First-principles data

CuO (P42/mmc), temperature: 300, mass of: O, mass: 63.5; Boltzmann equation in r2SCAN+U, with O's mass set to 63.5 (remark: without scattering by spins); lattice thermal conductivity along b at 300 K by the Boltzmann equation in r2SCAN+U, with one element's mass changed 41.48 W/(m K); lattice thermal conductivity along c at 300 K by the Boltzmann equation in r2SCAN+U, with one element's mass changed 20.87 W/(m K)